Q: What does PBE give for CSi3 (P-4m2)?
A: The unit cell volume (4 atoms) is 59.49 Å³.

Q: What does SOGGA11-X give for Ag2HgSnS3Te (Cm)?
A: The unit cell volume is 443.9 Å³ and the number of formula units Z is 2.

Task: estimate the PET-OMAD-S (machine-learned potential) result for SrCd2C3N6 (C2/m).
Answer: unit cell volume 338.3 Å³ and number of atoms in the cell 24

Task: estimate the r²SCAN result for TiNb4MoSn2 (P-4m2).
Answer: unit cell volume 144.7 Å³ and number of formula units Z 1

Q: What does r²SCAN give for CsHf2Zr3N6 (P-3m1)?
A: The unit cell volume (12 atoms) is 163.7 Å³.

Q: What does LDA give for eta-TiNi3?
A: The unit cell volume (Z = 4) is 174.4 Å³.

Q: What does vdW-DF-cx give for BiAsTe2 (P3m1)?
A: The unit cell volume (Z = 3) is 371.3 Å³.

Task: estimate the SevenNet-0 (machine-learned potential) result for MnPd2 (C2/m).
Answer: unit cell volume 183.1 Å³, number of atoms in the cell 12 and volume per atom 15.26 Å³

Task: estimate the r²SCAN result for Sr2CuO3 (Immm).
Answer: unit cell volume 174.6 Å³ and number of atoms in the cell 12

Task: estimate the MACE-MPA-0 (machine-learned potential) result for ZrGe (P6_3/mmc) (remark: doubtful: it relaxed to a cell whose proportions differ from the given one's by over 8%).
Answer: unit cell volume (4 atoms) 81.94 Å³

Q: What does PBE give for BaRu2Ge2 (I4/mmm)?
A: The unit cell volume is 214.8 Å³ and the number of atoms in the cell is 10.

Task: estimate the BEEF-vdW result for AlFBrI (R3m).
Answer: unit cell volume (hexagonal axes) 284.2 Å³ and number of formula units Z 3